DFT results

Formula & Symmetry & Theory & Remark & ΔE$_{mix}$ vs. Pmn21 Ag$_{2}$ZnSiS$_{4}$ and Pmn21 Ag$_{2}$ZnSiSe$_{4}$ [meV per atom] \\
\hline
orthorhombic Ag$_{2}$ZnSiSe$_{3}$S & Pmn2$_{1}$, no. 31 & rev-vdW-DF2 & doubtful: it includes the strain energy of another functional's geometry & -3.793 \\